Q: What does r²SCAN+rVV10 give for Pb-site In in SrPb₂Te₃ (space group C2/m) (substituted fraction x = 1/10)?
A: The substitution energy is 0.68 eV.